Simulation summary

| crystal | space group | method | result |
|---|---|---|---|
| SbSe2 | C2/m | rev-vdW-DF2 | unit cell volume (12 atoms) 349.8 Å³ |
| Ga7PAs4Sb2 | R3m | GGA-PBEsol | unit cell volume (hexagonal axes, 42 atoms) 1005 Å³; volume per atom 23.93 Å³ |
| Ba2Ag2SnSe4S | No. 8 | GGA-PBEsol | unit cell volume (Z = 2) 510.5 Å³; volume per atom 25.53 Å³ |
| Ba3SrO4 | No. 65 | r2SCAN meta-GGA | unit cell volume (16 atoms) 324.3 Å³ |